According to r2SCAN+rVV10, TlZnInCl4 in #11 has an energy above hull of 4 meV/atom, a cohesive energy of 2.96 eV/atom, a density of 4.52 g/cm³ and a formation energy with spin-orbit coupling of -1.228 eV/atom.